## Na3Al2(LiF4)3 (cryolithionite, Ia-3d, 160 atoms per cell)
Measured results
volume of the unit cell: 1772 Å³